With r²SCAN, we obtain for ZrTa3C4 [I4/mmm, tetragonal] a unit cell volume of 184.2 Å³, a number of atoms in the cell of 16 and a volume per atom of 11.51 Å³. With r²SCANh, we obtain for BaTa2O6 [P-31m] a volume of the conventional unit cell (Z = 1) of 140.3 Å³ and a volume per atom of 15.59 Å³. Calculations on MgBeSe2 [I-42d] with r²SCAN yield a cell volume (Z = 4) of 341.4 Å³ and a volume per atom of 21.34 Å³. Calculations on Hf4WC5 [Immm, orthorhombic] with PET-MAD-S 1.6 (machine-learned potential) yield a conventional cell volume of 238.4 Å³, a number of atoms in the cell of 20 and a volume per atom of 11.92 Å³.